Calculated properties

r2SCAN predicts that Li2ZnO2 (lithium zinc oxide) (space group P2_1/m) has a total magnetic moment per formula unit of 0.00 μB.
r2SCAN gives the Fe-Ga-Al compound Fe3GaAl2 (space group P4/mmm) (remark: doubtful: it relaxed to a cell whose proportions differ from the given one's by over 8%; other calculations of this phase find no net moment) a net moment of 6.13 μB/formula unit.
r2SCAN gives KPt4P2 (space group Cmmm) a magnetic moment of 0.00 μB per formula unit.
r²SCAN+U predicts that CuCrO4 (copper chromium oxide) (space group Cmcm) has a total magnetic moment of 0.00 μB/formula unit.
r2SCAN gives La3MgN (lanthanum magnesium nitride) (space group Pm-3m) a total spin moment of 0.00 μB/formula unit.
r²SCAN+rVV10 predicts that LaRuSiO5 (space group Pbam) has a net moment of 0.00 μB/formula unit.
r2SCAN gives Fe2Al5Ge3 (iron aluminum germanide) (space group P3m1) (remark: the magnetic order is undecided) a magnetic moment of 1.25 μB/formula unit.
PBEsol gives Mg2TiNiH4 (magnesium titanium nickel hydride) (space group P4/mmm) a magnetic moment per formula unit of 0.00 μB.
r²SCAN+rVV10 predicts that CdP2H6I2 (space group Cmc2_1) has a net magnetic moment of 0.00 μB per formula unit.
r2SCAN gives GaAl2N3 (space group Cmc21) a total spin moment of 0.00 μB per formula unit.
r²SCAN+rVV10 predicts that Rb2AgVTe4 (rubidium silver vanadium telluride) (space group Fddd) has a total magnetic moment per formula unit of 0.00 μB.
r2SCAN gives Cs3RhO3 (cesium rhodium oxide) (space group P-1) (remark: the magnetic order is undecided) a magnetic moment per formula unit of 2.00 μB.
r2SCAN gives GdUTe4 (gadolinium uranium telluride) (space group Imm2) a M_tot of 0.00 μB per formula unit.
r²SCAN+D4 predicts that Ta5C4S2 (space group R-3m) has a magnetic moment per formula unit of 0.00 μB.
r2SCAN gives CaMgZnN2 (calcium magnesium zinc nitride) (space group P3m1) a net magnetic moment of 0.00 μB/formula unit.
HSE06 predicts that wolframite-type ScNbO4 (space group P2/c) has a magnetic moment per formula unit of 0.00 μB.
r²SCAN+D4 gives Li5NCl2 (space group I-4m2) a total magnetic moment of 0.00 μB/formula unit.
r2SCAN gives the Fe-Zn compound Fe2Zn3 (space group I4/mmm) a net magnetisation per formula unit of 5.2 μ_B.
r²SCAN+rVV10 predicts that InAlSnO5 (indium aluminum tin oxide) (space group C2/m) has a magnetic moment of 0.00 μB per formula unit.
r²SCAN+rVV10 gives Bi3TeSe3 (space group P21/m) a magnetic moment of 0.00 μB/formula unit.
r²SCAN+rVV10 gives the Rb-Au compound Rb2Au (space group P-3m1) (remark: the magnetic order is undecided) a net moment of 0.40 μB/formula unit.
r²SCAN+U predicts that CoRuF5 (cobalt ruthenium fluoride) (space group C2/c) has a net moment per formula unit of 0.00 μB.
HSE06+D3 predicts that AsPTe3 (space group P1) has a total spin moment per formula unit of 0.00 μB.
rev-vdW-DF2 gives V2WMoSe8 (vanadium tungsten molybdenum selenide) (space group P-6m2) (remark: another spin order may be lower) a total spin moment of 1.69 μB/formula unit.